NaMgSbSe₃ in P2₁/m, no. 11; r2SCAN+rVV10; Vzz at the Na nucleus -0.41 ×10²¹ V/m²; electric field gradient asymmetry η at the sodium nucleus 0.42; magnitude of e²qQ/h at the Na site 1.03 MHz; frequency of the uppermost Na NQR line 0.528 MHz; Vzz at the Mg nucleus 0.60 ×10²¹ V/m²; electric field gradient asymmetry η at the magnesium nucleus 0.35
SrY2Ni4Ga2 in C2/m; DFT (r2SCAN); Vzz at the Sr nucleus -8.26 ×10²¹ V/m²; electric field gradient asymmetry η at the strontium nucleus 0.08; magnitude of e²qQ/h at the Sr site 60.9 MHz; frequency of the uppermost Sr NQR line 10.1 MHz; Vzz at the Y nucleus -6.58 ×10²¹ V/m²; electric field gradient asymmetry η at the yttrium nucleus 0.89
ScIr₄B₄ in P4₂/nmc, no. 137; DFT (r2SCAN); Vzz at the Sc nucleus -4.35 ×10²¹ V/m²; electric field gradient asymmetry η at the scandium nucleus 0.00; magnitude of e²qQ/h at the Sc site 23.1 MHz; frequency of the uppermost Sc NQR line 4.95 MHz; Vzz at the B nucleus 0.56 ×10²¹ V/m²
Ti₃SiC in Cmcm, no. 63; DFT (r2SCAN); Vzz at the Si nucleus 3.36 ×10²¹ V/m²; electric field gradient asymmetry η at the silicon nucleus 0.54; Vzz at the C nucleus 0.09 ×10²¹ V/m²; electric field gradient asymmetry η at the carbon nucleus 0.62
Y2Co3NiGe4 in P-4m2; DFT (r2SCAN); Vzz at the Y nucleus 2.42 ×10²¹ V/m²; electric field gradient asymmetry η at the yttrium nucleus 0.22; Vzz at the Ni nucleus -0.87 ×10²¹ V/m²; electric field gradient asymmetry η at the nickel nucleus 0.00; magnitude of e²qQ/h at the Ni site 3.40 MHz; frequency of the uppermost Ni NQR line 1.70 MHz
Lu₆Cu₂₃ in Fm3̄m, no. 225; DFT (r2SCAN); Vzz at the Lu nucleus 7.50 ×10²¹ V/m²; electric field gradient asymmetry η at the lutetium nucleus 0.00; magnitude of e²qQ/h at the Lu site 633 MHz; frequency of the uppermost Lu NQR line 136 MHz
Ca₂Zn₄AlGe₃ in P4̄m2, no. 115; DFT (r2SCAN); Vzz at the Ca nucleus 1.16 ×10²¹ V/m²; electric field gradient asymmetry η at the calcium nucleus 0.63; magnitude of e²qQ/h at the Ca site 1.14 MHz; frequency of the uppermost Ca NQR line 0.235 MHz; Vzz at the Al nucleus -3.20 ×10²¹ V/m²; electric field gradient asymmetry η at the aluminum nucleus 0.00
FrNpF6 in P-1; r2SCAN+U; Vzz at the Fr nucleus 16.0 ×10²¹ V/m²; electric field gradient asymmetry η at the francium nucleus 0.08
Ag₄In₃Sn₂ in C2/m, no. 12; DFT (r2SCAN); Vzz at the Sn nucleus -7.01 ×10²¹ V/m²; electric field gradient asymmetry η at the tin nucleus 0.33
Nb₆FeSn in Pm3̄, no. 200; DFT (r2SCAN); Vzz at the Sn nucleus 0.13 ×10²¹ V/m²; electric field gradient asymmetry η at the tin nucleus 0.05
La₂InGa₂ in Cmmm, no. 65; DFT (r2SCAN); Vzz at the La nucleus 9.09 ×10²¹ V/m²; electric field gradient asymmetry η at the lanthanum nucleus 0.49; magnitude of e²qQ/h at the La site 45.3 MHz; frequency of the uppermost La NQR line 9.46 MHz; Vzz at the In nucleus 5.26 ×10²¹ V/m²; electric field gradient asymmetry η at the indium nucleus 0.22
Ag₄GeP₁₀ in R3m, no. 160; DFT (r2SCAN); Vzz at the Ge nucleus -6.07 ×10²¹ V/m²; electric field gradient asymmetry η at the germanium nucleus 0.00; magnitude of e²qQ/h at the Ge site 28.8 MHz; frequency of the uppermost Ge NQR line 4.79 MHz
C₅H₈N₆O in P1̄, no. 2; r2SCAN+rVV10; Vzz at the O nucleus -12.6 ×10²¹ V/m²; electric field gradient asymmetry η at the oxygen nucleus 0.93; magnitude of e²qQ/h at the O site 7.82 MHz; frequency of the uppermost O NQR line 2.09 MHz
FeTi₅N₆ in C2/m, no. 12; DFT (r2SCAN); Vzz at the Fe nucleus -2.04 ×10²¹ V/m²; electric field gradient asymmetry η at the iron nucleus 0.12
SrCaGe₃ in Cmcm, no. 63; DFT (r2SCAN); Vzz at the Sr nucleus -2.84 ×10²¹ V/m²; electric field gradient asymmetry η at the strontium nucleus 0.24; magnitude of e²qQ/h at the Sr site 21.0 MHz; frequency of the uppermost Sr NQR line 3.48 MHz; Vzz at the Ca nucleus 0.63 ×10²¹ V/m²; electric field gradient asymmetry η at the calcium nucleus 0.72
YNb₂Si₂ in I4/mmm, no. 139; DFT (r2SCAN); Vzz at the Y nucleus -6.41 ×10²¹ V/m²; electric field gradient asymmetry η at the yttrium nucleus 0.00; Vzz at the Nb nucleus 2.12 ×10²¹ V/m²; electric field gradient asymmetry η at the niobium nucleus 0.00; magnitude of e²qQ/h at the Nb site 16.4 MHz; frequency of the uppermost Nb NQR line 2.74 MHz
Li₄CrAsO₆ in C2, no. 5; r2SCAN+U; Vzz at the Cr nucleus 1.25 ×10²¹ V/m²; electric field gradient asymmetry η at the chromium nucleus 0.20; magnitude of e²qQ/h at the Cr site 4.55 MHz; frequency of the uppermost Cr NQR line 2.29 MHz; Vzz at the As nucleus -1.23 ×10²¹ V/m²; electric field gradient asymmetry η at the arsenic nucleus 0.55
RbK₂Bi in P6̄m2, no. 187; r2SCAN+rVV10; Vzz at the Rb nucleus -2.03 ×10²¹ V/m²; electric field gradient asymmetry η at the rubidium nucleus 0.00; magnitude of e²qQ/h at the Rb site 6.54 MHz; frequency of the uppermost Rb NQR line 3.27 MHz
Tl₂YInI₆ in R3, no. 146; r2SCAN+rVV10; Vzz at the Y nucleus 0.074 ×10²¹ V/m²; electric field gradient asymmetry η at the yttrium nucleus 0.00; Vzz at the In nucleus 1.78 ×10²¹ V/m²; electric field gradient asymmetry η at the indium nucleus 0.00; magnitude of e²qQ/h at the In site 33.2 MHz; frequency of the uppermost In NQR line 5.54 MHz
LaCo₂Ga₃ in Cmcm, no. 63; DFT (r2SCAN); Vzz at the La nucleus -13.0 ×10²¹ V/m²; electric field gradient asymmetry η at the lanthanum nucleus 0.01; magnitude of e²qQ/h at the La site 64.6 MHz; frequency of the uppermost La NQR line 13.8 MHz; Vzz at the Co nucleus 2.23 ×10²¹ V/m²; electric field gradient asymmetry η at the cobalt nucleus 0.14
CoTiI₆ in C2/m, no. 12; r2SCAN+U+rVV10; Vzz at the Co nucleus 8.53 ×10²¹ V/m²; electric field gradient asymmetry η at the cobalt nucleus 0.23; magnitude of e²qQ/h at the Co site 86.6 MHz; frequency of the uppermost Co NQR line 18.5 MHz; Vzz at the Ti nucleus 0.43 ×10²¹ V/m²; electric field gradient asymmetry η at the titanium nucleus 1
Sr₄GeTeBr₂ in P2/m, no. 10; r2SCAN+rVV10; Vzz at the Ge nucleus 4.10 ×10²¹ V/m²; electric field gradient asymmetry η at the germanium nucleus 0.25; magnitude of e²qQ/h at the Ge site 19.4 MHz; frequency of the uppermost Ge NQR line 3.22 MHz; Vzz at the Te nucleus 5.66 ×10²¹ V/m²; electric field gradient asymmetry η at the tellurium nucleus 0.55
La₄CuAu₃ in Pmm2, no. 25; DFT (r2SCAN); Vzz at the Cu nucleus 3.05 ×10²¹ V/m²; electric field gradient asymmetry η at the copper nucleus 0.20; magnitude of e²qQ/h at the Cu site 16.2 MHz; frequency of the uppermost Cu NQR line 8.18 MHz
Ba₂Pd₂Zn₁₅ in R3̄m, no. 166; DFT (r2SCAN); Vzz at the Ba nucleus 1.96 ×10²¹ V/m²; electric field gradient asymmetry η at the barium nucleus 0.00; magnitude of e²qQ/h at the Ba site 11.2 MHz; frequency of the uppermost Ba NQR line 5.59 MHz; Vzz at the Pd nucleus 1.45 ×10²¹ V/m²; electric field gradient asymmetry η at the palladium nucleus 0.00